Computed values

formula	symmetry	method	result
Pd5GeSb	P4/mmm	r2SCAN	energy above the ground-state hull 17 meV/atom; crystal binding energy relative to isolated atoms 4.30 eV per atom; N(E_F) 0.38 per eV per atom; bare electronic specific heat coefficient γ 6.23 mJ/(mol K²); theoretical density 10.62 g cm⁻³; DFT+SOC formation energy -0.446 eV per atom
CaAg6Sn6	Immm	r2SCAN	energy above the ground-state hull 76 meV/atom; crystal binding energy relative to isolated atoms 3.04 eV per atom; N(E_F) 0.33 per eV per atom; bare electronic specific heat coefficient γ 10.0 mJ/(mol K²); theoretical density 8.04 g cm⁻³; DFT+SOC formation energy -0.052 eV per atom
La3SnTe2	Immm	r²SCAN+rVV10	energy above the ground-state hull 0.0 meV/atom; crystal binding energy relative to isolated atoms 5.13 eV per atom; N(E_F) 0.37 per eV per atom; bare electronic specific heat coefficient γ 5.16 mJ/(mol K²); theoretical density 6.34 g cm⁻³; DFT+SOC formation energy -1.602 eV per atom
La2MgAg3In4	P-4m2	r2SCAN	energy above the ground-state hull 46 meV/atom; crystal binding energy relative to isolated atoms 3.19 eV per atom; N(E_F) 0.58 per eV per atom; bare electronic specific heat coefficient γ 13.6 mJ/(mol K²); theoretical density 7.25 g cm⁻³
CaPt2Al4	Pnma	r2SCAN	energy above the ground-state hull 55 meV/atom; crystal binding energy relative to isolated atoms 4.89 eV per atom; N(E_F) 0.35 per eV per atom; bare electronic specific heat coefficient γ 5.81 mJ/(mol K²); theoretical density 7.30 g cm⁻³; DFT+SOC formation energy -0.909 eV per atom
MnFeRuGa	Cm	r2SCAN	energy above the ground-state hull 85 meV/atom; crystal binding energy relative to isolated atoms 4.42 eV per atom; N(E_F) 0.41 per eV per atom; bare electronic specific heat coefficient γ 3.92 mJ/(mol K²); theoretical density 8.87 g cm⁻³
Ba2In2Ge2As	C2/m	r2SCAN	energy above the ground-state hull 129 meV/atom; crystal binding energy relative to isolated atoms 3.39 eV per atom; N(E_F) 0.25 per eV per atom; bare electronic specific heat coefficient γ 4.13 mJ/(mol K²); theoretical density 5.54 g cm⁻³
Fe7Al4Ge6	Im-3m	r2SCAN	energy above the ground-state hull 149 meV/atom; crystal binding energy relative to isolated atoms 4.13 eV per atom; N(E_F) 0.33 per eV per atom; bare electronic specific heat coefficient γ 13.3 mJ/(mol K²); theoretical density 6.80 g cm⁻³